Computed values

formula, symmetry, case, theory, remark, result
tetragonal V5Si3(101) grown on cubic K2Pt(111), -, -, r²SCAN+rVV10, -, shortest distance across 2.36 Å; interface dipole 2.99 eV
Nb9Pt4Ge, "I4/mcm, No. 140", -, r²SCAN, -, plasma frequency 2.24 eV; rms Fermi velocity 2.00 ×10⁵ m/s; resistivity times mean free path 21.8 ×10⁻¹⁶ Ω m²; lowest plasma frequency 2.00 eV; highest plasma frequency 2.66 eV; resistivity times mean free path along best axis 16.7 ×10⁻¹⁶ Ω m²
Bi2Si3O9, "P63/m, No. 176", Bi interstitial, HSE, further charges may be stable, transition level above valence band (-1/-2) 4.72 eV; transition level below conduction band (-1/-2) 0.37 eV
Ag2MgSiSe3S, "Cm, No. 8", -, r²SCAN, -, elastic constant (C11) 81.7 GPa; elastic constant (C12) 37.8 GPa; elastic constant (C13) 47.7 GPa; elastic constant (C22) 80.5 GPa; elastic constant (C23) 48.3 GPa; elastic constant (C33) 72.3 GPa
PdZn2Al6, Immm, -, r²SCAN, -, mean Bader basin volume (Pd) 35.5 Å³; mean Bader basin volume (Zn) 28.3 Å³; mean Bader basin volume (Al) 10.4 Å³
Sr3La2As4, "P21, No. 4", -, r²SCAN, -, density 5.13 g/cm³; energy above competing phases 58 meV/atom; cohesive energy 4.26 eV/atom
YV4Fe8, "I4/mmm, No. 139", "neutral Y antisite on the Fe site (site 1 of 2), supercell of 26 atoms", GGA-PBEsol, -, mean outward shift of the defect site's first shell of neighbours 0.161 Å; largest shift of a host atom 0.230 Å
Rb2CeSb2O6, "C2/m, No. 12", -, r²SCAN+rVV10, -, volume 21.7 Å³ per atom
Zr8N5, "R-3m, No. 166", -, r²SCAN, -, density 6.83 g/cm³; energy above competing phases 32 meV/atom; cohesive energy 6.87 eV/atom; states at Fermi level 0.53 per eV per atom
Nb6GeSb, P-4m2, 2 + 2 superlattice, LAK, -, density of states within about 0.4 eV of the Fermi level 0.840 states/eV per atom
YPaS4, "C2/m, No. 12", -, HSE, -, calculated band gap 2.42 eV
Mg6PdGa2, "P-62m, No. 189", -, r²SCAN, -, volume 19.1 Å³ per atom